Calculated properties

rhombohedral O8Se2SrZn [R-3, #148], mobile electrons by r²SCAN + SOC -> highest power factor over relaxation time (300 K) 2.8 ×10¹⁰ W/(m K² s), highest power factor over relaxation time (600 K) 7.7 ×10¹⁰ W/(m K² s), highest power factor over relaxation time (900 K) 14 ×10¹⁰ W/(m K² s)
hexagonal B9Ba3InO18 [P63/m, #176], p-type carriers by r²SCAN + SOC -> highest power factor over relaxation time (300 K) 8.2 ×10¹⁰ W/(m K² s), highest power factor over relaxation time (600 K) 11 ×10¹⁰ W/(m K² s), highest power factor over relaxation time (900 K) 13 ×10¹⁰ W/(m K² s)
wurtzite aluminum phosphide, p-type carriers by HSE06 + SOC -> highest power factor over relaxation time (with a coefficient of at least 100 microvolt per K, 300 K) 7.9 ×10¹⁰ W/(m K² s)
trigonal AlBaHSi [P3m1, #156], p-type carriers by HSE06 + SOC -> highest power factor over relaxation time (300 K) 13 ×10¹⁰ W/(m K² s), highest power factor over relaxation time (600 K) 48 ×10¹⁰ W/(m K² s), highest power factor over relaxation time (900 K) 81 ×10¹⁰ W/(m K² s)
IrSb3 [Im-3], electrons by r²SCAN + SOC (remark: The undoped crystal's own electrons and holes change the coefficient by 10 μV/K or more up to 10¹⁸ per cm³ at 600 K and up to 10¹⁹ at 900 K, and the second set's often at heavier doping and lower temperature too. Those values, of which some even have their sign reversed, hang on the gap, and on giving electrons and holes the same relaxation time. HSE06 gives these bands a gap of 0.70 eV) -> highest power factor over relaxation time (300 K) 12 ×10¹⁰ W/(m K² s), highest power factor over relaxation time (600 K) 29 ×10¹⁰ W/(m K² s), highest power factor over relaxation time (900 K) 48 ×10¹⁰ W/(m K² s)
monoclinic Li2SeO4·H2O [P21, #4], p-type carriers by r²SCAN + SOC (remark: The holes are so heavy that they may hop rather than move in bands, which the calculation assumes) -> highest power factor over relaxation time (300 K) 5.7 ×10¹⁰ W/(m K² s), highest power factor over relaxation time (600 K) 5.0 ×10¹⁰ W/(m K² s), highest power factor over relaxation time (900 K) 5.4 ×10¹⁰ W/(m K² s)
CdBeTe2 [Cm], electrons by HSE06 + SOC -> highest power factor over relaxation time (with a coefficient of at least 100 microvolt per K, 300 K) 17 ×10¹⁰ W/(m K² s)
tetragonal ordered Ga0.5Al0.5Sb [P-4m2, #115], mobile electrons by r²SCAN + SOC (remark: The undoped crystal's own electrons and holes change the coefficient by 10 μV/K or more up to 10¹⁸ per cm³ at 900 K, and the second set's often at heavier doping and lower temperature too. Those values hang on the gap, and on giving electrons and holes the same relaxation time. r2SCAN usually makes a gap too narrow. HSE06 gives these bands a gap of 0.86 eV) -> highest power factor over relaxation time (300 K) 7.5 ×10¹⁰ W/(m K² s), highest power factor over relaxation time (600 K) 29 ×10¹⁰ W/(m K² s), highest power factor over relaxation time (900 K) 62 ×10¹⁰ W/(m K² s)